Simulation summary

crystal	space group	case	theory	remark	result
Ba3Zr2TiO9	No. 164	-	r2SCAN	-	ν of the strongest IR band 123 cm-1; maximum IR mode intensity 5735 km/mol; total infrared intensity 23932 km/mol; maximum polar-mode LO frequency ωLO 786 cm-1
Y2IrPdIn4	No. 38	-	r2SCAN	-	elastic constant C44 29.6 GPa; elastic constant C55 50.5 GPa; elastic constant C66 75.4 GPa
AlTc on a-ZrO2	-	-	r2SCAN with HSE06 band edges	a learned potential made the glass; doubtful	p-type Schottky barrier 3.981 eV
La2CoPdGe4Si2	No. 99	2 + 2 superlattice	PBEsol	-	enthalpy of formation -0.73 eV atom⁻¹
MgCoSi2O6	No. 15	-	r2SCAN+U	-	EFG Vzz (Mg) -2.33 ×10²¹ V/m²; Mg quadrupolar asymmetry parameter ηQ 0.05; absolute value of the nuclear quadrupole coupling constant of magnesium 11.2 MHz; highest ν_NQR(Mg) 3.36 MHz; EFG Vzz (Co) 9.78 ×10²¹ V/m²; Co quadrupolar asymmetry parameter ηQ 0.69
KSrCuH4	No. 11	-	r2SCAN	-	bulk/shear modulus ratio 1.87; speed of sound (longitudinal) 3.72 km s⁻¹; speed of sound (transverse waves) 2.08 km s⁻¹; average acoustic velocity 2.31 km s⁻¹; θD 272 K; minimum lattice contribution to the thermal conductivity 0.68 W/mK
HfTa2	P63/mmc	-	r2SCAN	-	plasma energy ħω_p along a 3.4 eV; c-axis plasma frequency 2.9 eV
Zr4N3	C2/m	-	r2SCAN	-	unscreened intraband plasma energy 3.68 eV; smallest principal value of unscreened ħω_p 3.27 eV; lowest plasmon energy 14.59 eV; LSPR quality factor −ε′/ε″ (λ = 633 nm) 0.01; solar absorptance αs (opaque) 49 %; light transmittance τv of a 10 nm layer 31 %
delta-strontium metasilicate	-	-	r2SCAN	-	electronic dielectric permittivity εel (r2SCAN meta-GGA) 2.73
Ba3In2P4	No. 15	Cr replacing In	r2SCAN+rVV10 with HSE06 band edges	-	transition level ε(1+/0) measured from the VBM 0.67 eV; transition level ε(1+/0) measured down from the CBM 1.15 eV; transition level ε(0/1-) measured from the VBM 0.96 eV; transition level ε(0/1-) measured down from the CBM 0.86 eV; transition level ε(1-/2-) measured from the VBM 1.31 eV; transition level ε(1-/2-) measured down from the CBM 0.51 eV
Ti2TaV2B6	No. 65	-	r2SCAN	-	number of 2p electrons per boron atom in filled states 2.6; centre of gravity of the occupied B 2p states with respect to the Fermi energy -4.62 eV
TiMoN2	No. 59	(010) surface plane, terminated by half a layer of N, with TiMo beneath	r2SCAN	-	perpendicular relaxation of the outermost nitrogen atoms away from the slab's central plane -0.23 angstrom